Calculated properties

With r²SCAN, we obtain for the 193Ir Mössbauer spectrum of NbIr7 [Fm-3m] a mean isomer shift against Ir metal of 0.22 mm/s. With r2SCAN shifted to the HSE06 gap, we obtain for RbHSO4 [Pc] an onset of direct absorption at 1 per μm of 8.70 eV, a calculated onset above band gap of 1.33 eV, an onset of direct absorption at 10 per μm of 9.56 eV, a direct absorption at 589 nm of 0.00 per μm and an efficiency of an ideal solar cell 0.5 μm thick by direct absorption of 0.0 %. Calculations on La8RuAg2N [P-1] with r²SCAN yield a resistivity times mean free path along worst axis of 37.5 ×10⁻¹⁶ Ω m². With HSE, we obtain for Zn2SSe [Cm] a highest zone-centre vibration of the computed cell of 304.1 cm⁻¹. With r²SCAN, we obtain for Hf2TaC2N [P4/nmm] a calculated band gap of 0.00 eV. With r²SCAN, we obtain for Ga7AlAs8 [F-43m] a density of 5.08 g/cm³, an energy above competing phases of 1 meV/atom and a cohesive energy of 3.38 eV/atom. With DD-RSH-CAM, we obtain for an O vacancy (V_O) in TiGe2O6 [C2/c] (8f (0.13, 0.52, 0.44)) a transition level above valence band (0/-2) of 6.30 eV and a transition level below conduction band (0/-2) of 0.84 eV. With r2SCAN+U shifted to the HSE06 gap, we obtain for Na2CaVO(PO4)2 [Pnma] a refractive index at long wavelengths of 1.70, an electronic permittivity of 2.90, a refractive index at 589 nm of 1.72, a birefringence at long wavelengths of 0.086, a birefringence at 589 nm of 0.092 and a Abbe number of 48.